BaNiPb2 (Cmcm), +1% uniaxial strain along [100] | r2SCAN | longest Ba–neighbour distance in the first coordination sphere 3.892 Å | average Poisson strain -0.240 %